crystal; space group; case; theory; result
F₃Ge₃O₄P; No. 1; -; HSE06+BSE; "binding energy of the first direct exciton 1.175 eV; E_opt (first bright exciton) 4.523 eV; refractive index n at 589 nm with electron-hole interaction 1.952"
C₂Cs₂MgO₆; No. 166; -; HSE06+BSE; "binding energy of the first direct exciton 2.082 eV; refractive index n at 589 nm with electron-hole interaction 1.710"
C₄H₂₀B₄Cl₂N₂O₆; No. 2; at a pressure of 2 GPa; HSE06+BSE; "binding energy of the first direct exciton 2.131 eV; E_opt (first bright exciton) 3.738 eV; refractive index n at 589 nm with electron-hole interaction 1.737"
O₈S₂Sn; No. 12; at a pressure of 3 GPa; G0W0+BSE; "binding energy of the first direct exciton 1.043 eV; refractive index n at 589 nm with electron-hole interaction 1.734"